{"compound": "Co2FeSi", "space_group": "Pm-3m", "method": "r²SCAN", "conventional cell volume (16 atoms) [Å³]": 175.4}